Computed values

ordered Mg0.2Zn0.8Se0.4Te0.6 (space group No. 160), under uniaxial strain of -1% in the [11-20] direction
functional: DFT-r2SCAN
average transverse strain: 0.274 %